First-principles data

Calculations on SrZn2GaGe (Fmm2) with DFT-PBEsol yield a cell volume V (20 atoms) of 391.5 Å³.

With DFT (LDA), we obtain for MgAg2SiSe4 (I-4) a unit cell volume of 380.7 Å³ and a number of atoms in the cell of 16.

With DFT-PBE, we obtain for Li4InGe (P-6m2) a unit cell volume (6 atoms) of 103.7 Å³.

With r2SCAN+U+rVV10, we obtain for RbTlFeCl5 (C2/c) a unit cell volume of 976.0 Å³ and a number of formula units Z of 4.

With DFT-PBEsol, we obtain for WNbPt2 (C2/m) a volume of the unit cell (Z = 2) of 123.4 Å³.

With DFT-HSE06, we obtain for LaIrZn (P-6m2) a unit cell volume (Z = 1) of 65.97 Å³.

With DFT-r2SCAN, we obtain for CsSc3Zr2N6 (P-3m1) a unit cell volume (Z = 1) of 161.5 Å³ and a volume per atom of 13.46 Å³.

With DFT-PBEsol, we obtain for Rb2Pb2S3 (C2/m) a unit cell volume of 469.3 Å³, a number of atoms in the cell of 14 and a volume per atom of 33.52 Å³.

Calculations on GdSnAl3 (I4mm) with DFT-PBEsol yield a unit cell volume (Z = 2) of 214.8 Å³ and a volume per atom of 21.48 Å³.

Calculations on Sr2CuZn (R3m) with AM05 yield a unit cell volume (hexagonal axes, Z = 3) of 370.8 Å³.

Calculations on InAl3PAs3 (P3m1) with AM05 yield a cell volume V of 190.4 Å³ and a number of formula units Z of 1.

Calculations on TiMn6Ge6 (P6/mmm) with DFT-r2SCAN yield a unit cell volume (13 atoms) of 180.8 Å³.